With OFR2, we obtain for TiAg2CaS4 [I-4] a unit cell volume of 382.3 Å³, a number of atoms in the cell of 16 and a volume per atom of 23.89 Å³.

Calculations on Al2CuPt [P4mm] with EAM (force field) (remark: doubtful: it relaxed to a cell whose proportions differ from the given one's by over 8%) yield a conventional cell volume (4 atoms) of 58.16 Å³.

Calculations on K2TeOF4 [Cmcm] with r2SCAN meta-GGA yield a volume of the conventional unit cell of 559.7 Å³, a number of atoms in the cell of 32 and a volume per atom of 17.49 Å³.

With r2SCAN meta-GGA, we obtain for AgGaTe2 [I-42d] a cell volume of 490.4 Å³ and a number of atoms in the cell of 16.